Crystal  Symmetry  System  measured  Method  Remark  Result
ZrFeCoGe2  I-4m2  -  -  r2SCAN  -  principal component of the electric field gradient at the cobalt site 6.60 ×10²¹ V/m²; η of the EFG at Co 0.00; modulus of the cobalt nuclear quadrupole coupling e²Qq/h 67.0 MHz; highest-frequency Co NQR line 14.4 MHz; principal component of the electric field gradient at the germanium site 5.29 ×10²¹ V/m²; η of the EFG at Ge 0.17
PtP2S6  R3, rhombohedral  at 300 K  -  r²SCAN+rVV10  -  frequency below which phonons contribute 50% of κL in 100 nm grains 57 cm^-1; frequency below which phonons contribute 90% of κL in 100 nm grains 107 cm^-1
Sc2S3  R-3  -  Sc2S3 (orthorhombic, Fddd): density = 2.91 g/cm³ (298 K)  r2SCAN  -  rigidity modulus 39.7 GPa; E-modulus 99.3 GPa; Poisson's ratio ν 0.25; D_calc 2.84 g cm⁻³; bulk modulus of elasticity 66.5 GPa; universal anisotropic index 0.04
AgInF4  P21/c  holes  -  r²SCAN+SOC  The undoped crystal's own electrons and holes change the coefficient by 10 μV/K or more up to 10¹⁸ per cm³ at 900 K, and the second set's often at heavier doping and lower temperature too. Those values hang on the gap, and on giving electrons and holes the same relaxation time. r2SCAN usually makes a gap too narrow. HSE06 gives these bands a gap of 2.61 eV; The holes are so heavy that they may hop rather than move in bands, which the calculation assumes  peak τ-scaled power factor σS²/τ at 300 K 8.5 ×10¹⁰ W/(m K² s); peak τ-scaled power factor σS²/τ at 600 K 12 ×10¹⁰ W/(m K² s); peak τ-scaled power factor σS²/τ at 900 K 12 ×10¹⁰ W/(m K² s)
IrZrMgSc  F-43m, cubic  -  -  r2SCAN  -  perceptual lightness L* 69; a* 3; b* coordinate in CIELAB colour space 3; C* (CIELAB color) 4
PdY3Si3  C2/m, monoclinic  -  -  r2SCAN  -  4d-projected local density of states at the Fermi level per eV per yttrium atom 0.69; 4d-projected local density of states at the Fermi level per eV per palladium atom 0.19; 3p-projected local density of states at the Fermi level per eV per silicon atom 0.23
Ir12Mg2Si7  P-6, hexagonal  -  -  r2SCAN  -  D_calc 13.85 g cm⁻³; energy relative to competing phases 24 meV atom⁻¹; cohesion energy 6.43 eV per atom; density of states at the Fermi level 0.25 per eV per atom
MgCd2Sn2Se5  R3m  R3m order with 30% unlike pairs  -  r2SCAN  -  D_calc 6.038 g cm⁻³; mean distance to the closest neighbouring atom 2.873 Å; length of lattice vector a 4.087 Å; unit cell dimension c 100.5 Å
Cd2HgZnS4  R3m  +3% uniaxial strain along [1-100]  -  r2SCAN  -  frequency of the lowest Γ-point optical mode (negative values denote imaginary frequencies) 24.28 cm^-1
Al4As3Sb  I212121, orthorhombic  -  -  HSE06  -  volume 24.3 A^3/atom
Ba3P3N7  P2/c, monoclinic  hole transport  -  HSE06+SOC  -  S (600 K, doping 1e+18 cm⁻³) 715 uV/K; S (600 K, doping 1e+19 cm⁻³) 517 uV/K; S (600 K, doping 1e+20 cm⁻³) 319 uV/K; S (600 K, doping 1e+21 cm⁻³) 124 uV/K
LiRh2Be2  P4/mbm  -  -  r2SCAN  -  E_f -0.52 eV per atom